Calculated properties

antifluorite dilithium telluride by DFT-PBE -> unit cell volume 276.5 Å³, number of formula units Z 4
tetragonal KCo2Se2 (space group I4/mmm) by PET-OMat-S (machine-learned potential) -> unit cell volume (Z = 2) 202.4 Å³, volume per atom 20.24 Å³
monoclinic hafnium dioxide by SevenNet-l3i5 (machine-learned potential) -> unit cell volume (12 atoms) 140.3 Å³, volume per atom 11.69 Å³
Ti2SSe2Te (space group P3m1) by PBE+D3(BJ) -> unit cell volume 128.7 Å³, number of formula units Z 1
tetragonal CdAl2Te4 (space group P-42m) by HSE06+D3 -> unit cell volume (Z = 1) 214.9 Å³
monoclinic Nb3In (space group P2/m) by DFT (r2SCAN) -> unit cell volume (4 atoms) 75.40 Å³
Ta3Pt (space group Pm-3n) by DFT (r2SCAN) -> unit cell volume 137.7 Å³, number of formula units Z 2
monoclinic SrAuGaSe3 (space group C2/m) by DFT (r2SCAN) -> unit cell volume 632.6 Å³, number of atoms in the cell 24
SrTa2S4O2 (space group C2) by rMS-RPBEl -> unit cell volume 390.1 Å³, number of atoms in the cell 18
ZnPdCuSn (space group I-4m2) by DFT (LDA) -> unit cell volume 117.1 Å³, number of atoms in the cell 8, volume per atom 14.64 Å³
beta-GeS2 (space group P21/c) by r2SCAN0 -> unit cell volume 1341 Å³, number of atoms in the cell 48
orthorhombic ErCoSn (space group Pnma) by DFT-PBE -> unit cell volume 239.9 Å³, number of formula units Z 4
monoclinic Fe5Pt3Ni4 (space group Pm) by DFT-PBEsol -> unit cell volume (Z = 1) 145.0 Å³
rhombohedral Ba3MnTc2O9 (space group R-3m) by PBE+U -> unit cell volume (hexagonal axes, Z = 3) 635.4 Å³
orthorhombic GdNi2Sn (space group Pmma) by DFT (r2SCAN) -> unit cell volume 145.0 Å³, number of formula units Z 2, volume per atom 18.12 Å³
orthorhombic Sr4Al2PN (space group Amm2) by DFT-PBE -> unit cell volume (Z = 2) 469.4 Å³, volume per atom 29.34 Å³
InScAlGaO6 (space group R3) by DFT-PBE -> unit cell volume (hexagonal axes) 328.8 Å³, number of atoms in the cell 30
monoclinic AgGa2S3I (space group Cm) by DFT (LDA) -> unit cell volume (Z = 2) 323.9 Å³
rhombohedral Cd2Zn3S3Se2 (space group R3m) by DFT (LDA) -> unit cell volume (hexagonal axes) 659.7 Å³, number of atoms in the cell 30
monoclinic La3Pd2Ge4 (space group C2/m) by DFT (r2SCAN) -> unit cell volume 419.0 Å³, number of atoms in the cell 18
monoclinic Sn2Nb2O7 (space group C2/c) by DFT (r2SCAN) -> unit cell volume 671.9 Å³, number of formula units Z 4
CrNiF6 (space group R-3) by DFT-PBEsol -> unit cell volume (hexagonal axes, 24 atoms) 272.5 Å³, volume per atom 11.36 Å³
tetragonal LiCa2AsO (space group P4/mmm) by rMS-RPBEl -> unit cell volume (Z = 1) 93.36 Å³
tetragonal RbCs2NbO4 (space group I-42m) by DFT-PBEsol -> unit cell volume (16 atoms) 412.7 Å³
BiRh(SeO3)3 (space group P212121) by DFT (r2SCAN) -> unit cell volume (Z = 4) 838.3 Å³
TaNbP2 (space group Pc) by PET-OMat-S (machine-learned potential) -> unit cell volume 128.3 Å³, number of formula units Z 2
rhombohedral Ga3AlN4 (space group R3m) by HSEsol+SOC -> unit cell volume (hexagonal axes, 24 atoms) 262.0 Å³
orthorhombic MgZn3O2S2 (space group Pmm2) by DFT (LDA) -> unit cell volume 102.9 Å³, number of formula units Z 1, volume per atom 12.87 Å³
rhombohedral CuAsSe2 (space group R3m) by DFT-PBEsol -> unit cell volume (hexagonal axes) 277.0 Å³, number of atoms in the cell 12
hexagonal InB2N3 (space group P6_3/m) by rVV10 -> unit cell volume (12 atoms) 138.0 Å³, volume per atom 11.50 Å³
orthorhombic Ni2Se (space group Cmcm) by rVV10 -> unit cell volume 192.2 Å³, number of formula units Z 4
orthorhombic AgInSb (space group Ima2) by optB88-vdW -> unit cell volume (Z = 4) 303.7 Å³